DFT results

r2SCAN+rVV10 predicts that NbCu3Po4 (100) (P-43m) has a VBM depth below vacuum of 4.3 eV.